Simulation summary

K3OBr (P4/mbm, No. 127) by PET-OMAD-S+D3(BJ) (machine-learned potential) → unit-cell volume (Z = 2) 258.2 Å³, volume per atom 25.82 Å³
Ta2CsO5F (P41212, No. 92) by DFT-r2SCAN → unit-cell volume 582.1 Å³, number of formula units Z 4
zirconium vanadium oxide (ZrV2O6) (Pnma, No. 62) by r2SCAN+U → unit-cell volume (Z = 4) 371.2 Å³, volume per atom 10.31 Å³
CaUZr22O24N16 (Pm) by r2SCANh → unit-cell volume (Z = 1) 923.5 Å³, volume per atom 14.43 Å³
TcN (P63/mmc) by vdW-DF2 → unit-cell volume 42.56 Å³, number of atoms in the cell 4, volume per atom 10.64 Å³
PtPdGeSi (P4mm, No. 99) by SevenNet-l3i5 (machine-learned potential) (remark: doubtful: it relaxed to a cell whose proportions differ from the given one's by over 8%) → unit-cell volume (4 atoms) 62.42 Å³
NiAs2S4 (P21/m, No. 11) by r2SCAN+rVV10 → unit-cell volume 284.1 Å³, number of formula units Z 2
HfAu4Ga (Cmmm) by DFT-r2SCAN → unit-cell volume 211.8 Å³, number of atoms in the cell 12
hafnium tin oxide (HfSnO4) (Cm, No. 8) by DFT-PBEsol → unit-cell volume 342.3 Å³, number of formula units Z 4
TlPm3Ca3GeN2 (R-3m, No. 166) by r2SCAN+rVV10 → unit-cell volume (hexagonal axes) 696.0 Å³, number of atoms in the cell 30, volume per atom 23.20 Å³
sodium lithium barium phosphide (NaLiBa2P2) (P-62m, No. 189) by DFT-PBE → unit-cell volume 497.3 Å³, number of formula units Z 3
potassium silver oxide (KAgO) (I4/mmm, No. 139) by DFT-PBE → unit-cell volume 553.4 Å³, number of formula units Z 8, volume per atom 23.06 Å³
vanadium nickel germanide (VNiGe) (P-6m2, No. 187) by DFT-PBEsol → unit-cell volume (Z = 1) 37.43 Å³
ZrTiRu intermetallic (I4mm, No. 107) by r2SCAN+SOC → unit-cell volume (Z = 2) 102.5 Å³
calcium iron tin fluoride (CaFeSnF6) (P42nm, No. 102) by r2SCAN+U → unit-cell volume 282.6 Å³, number of atoms in the cell 18
Sr2RhPdGa4 intermetallic (Amm2, No. 38) by DFT-r2SCAN → unit-cell volume (Z = 2) 344.2 Å³